Ba₄SrMg₅ (P4/mmm)
functional: r2SCAN meta-GGA
cell volume: 409.6 Å³
number of formula units Z: 1
volume per atom: 40.96 Å³

CsLiHgSe₂ (I4̄m2)
functional: r²SCAN+rVV10
cell volume: 279.0 Å³
number of atoms in the cell: 10
volume per atom: 27.90 Å³